Computed values

crystal  symmetry  functional  remark  result
Ba$_2$InPt$_4$Sb$_3$  P$\bar{4}$m2  r2SCAN meta-GGA  -  5p-projected electron count per Ba site in the occupied bands 6.0; Ba 5p-band center vs. E$_F$ (occupied states) -13.47 eV; 5d-projected electron count per Pt site in the occupied bands 9.2; Pt 5d-band center vs. E$_F$ (occupied states) -3.32 eV; 5s-projected electron count per In site in the occupied bands 1.4; In 5s-band center vs. E$_F$ (occupied states) -5.73 eV
P4/mmm NbRu(101) on Fm-3m CeO2(110)  -  r2SCAN+rVV10 with HSE06 band edges  this method failed a lab check: a barrier's change between two metals on one substrate  n-SBH 0.69 eV; p-SBH 2.79 eV